Calculated properties

tetragonal LaCu₃Si in I4mm, No. 107; r²SCAN; σ_abs/V for a small spherical nanoparticle in water at λ = 400–700 nm: 22 μm²/μm³; σ_abs/V for a small spherical nanoparticle in water at λ = 700–1350 nm: 4.9 μm²/μm³
tetragonal LaPtInGa₂ in P4/nmm, No. 129; r²SCAN; σ_abs/V for a small spherical nanoparticle in water at λ = 400–700 nm: 15 μm²/μm³; σ_abs/V for a small spherical nanoparticle in water at λ = 700–1350 nm: 5.0 μm²/μm³
orthorhombic NiIrGe₂ in Pmn2₁, No. 31; r²SCAN; σ_abs/V for a small spherical nanoparticle in water at λ = 400–700 nm: 12 μm²/μm³; σ_abs/V for a small spherical nanoparticle in water at λ = 700–1350 nm: 3.3 μm²/μm³
orthorhombic Ga₂Al in Cmmm, No. 65; r²SCAN; σ_abs/V for a small spherical nanoparticle in water at λ = 400–700 nm: 1.5 μm²/μm³; σ_abs/V for a small spherical nanoparticle in water at λ = 700–1350 nm: 0.49 μm²/μm³
PdTi3S6 in P-31c; r²SCAN; σ_abs/V for a small spherical nanoparticle in water at λ = 400–700 nm: 16 μm²/μm³; σ_abs/V for a small spherical nanoparticle in water at λ = 700–1350 nm: 8.2 μm²/μm³
tetragonal Ca₅Pt₂Bi in I4/mcm, No. 140; r²SCAN; σ_abs/V for a small spherical nanoparticle in water at λ = 400–700 nm: 19 μm²/μm³; σ_abs/V for a small spherical nanoparticle in water at λ = 700–1350 nm: 12 μm²/μm³
Mg2CuIn in Amm2; r²SCAN; σ_abs/V for a small spherical nanoparticle in water at λ = 400–700 nm: 9.6 μm²/μm³; σ_abs/V for a small spherical nanoparticle in water at λ = 700–1350 nm: 3.0 μm²/μm³
Hf6RhZn5 in Immm; r²SCAN; σ_abs/V for a small spherical nanoparticle in water at λ = 400–700 nm: 15 μm²/μm³; σ_abs/V for a small spherical nanoparticle in water at λ = 700–1350 nm: 4.5 μm²/μm³
Rb3Sr(BO3)2 in P-3m1; r²SCAN; σ_abs/V for a small spherical nanoparticle in water at λ = 400–700 nm: 0.07 μm²/μm³; σ_abs/V for a small spherical nanoparticle in water at λ = 700–1350 nm: 6.0 μm²/μm³
monoclinic Ca₃Cu₇Si₄ in C2/m, No. 12; r²SCAN; σ_abs/V for a small spherical nanoparticle in water at λ = 400–700 nm: 18 μm²/μm³; σ_abs/V for a small spherical nanoparticle in water at λ = 700–1350 nm: 6.7 μm²/μm³
tetragonal OsO₂ in P4₂/mnm, No. 136; r²SCAN; σ_abs/V for a small spherical nanoparticle in water at λ = 400–700 nm: 39 μm²/μm³; σ_abs/V for a small spherical nanoparticle in water at λ = 700–1350 nm: 6.0 μm²/μm³
orthorhombic Mg₂HfZr₄ in Cmmm, No. 65; r²SCAN; σ_abs/V for a small spherical nanoparticle in water at λ = 400–700 nm: 16 μm²/μm³; σ_abs/V for a small spherical nanoparticle in water at λ = 700–1350 nm: 3.9 μm²/μm³
orthorhombic Ca₂Ag₅Zn₄ in Fmmm, No. 69; r²SCAN; σ_abs/V for a small spherical nanoparticle in water at λ = 400–700 nm: 28 μm²/μm³; σ_abs/V for a small spherical nanoparticle in water at λ = 700–1350 nm: 3.2 μm²/μm³
Ca6RhAu2 in P-62m; r²SCAN; σ_abs/V for a small spherical nanoparticle in water at λ = 400–700 nm: 36 μm²/μm³; σ_abs/V for a small spherical nanoparticle in water at λ = 700–1350 nm: 5.9 μm²/μm³
USn3 in Pm-3m; r²SCAN; σ_abs/V for a small spherical nanoparticle in water at λ = 400–700 nm: 12 μm²/μm³; σ_abs/V for a small spherical nanoparticle in water at λ = 700–1350 nm: 3.5 μm²/μm³
rhombohedral Ca₂PdZn₁₆ in R3m, No. 160; r²SCAN; σ_abs/V for a small spherical nanoparticle in water at λ = 400–700 nm: 13 μm²/μm³; σ_abs/V for a small spherical nanoparticle in water at λ = 700–1350 nm: 3.0 μm²/μm³